Calculated properties

Zn$_{13}$Al$_2$ (R$\bar{3}$m) was studied in r2SCAN, where its volume per atom equals 16.6 Å³/atom.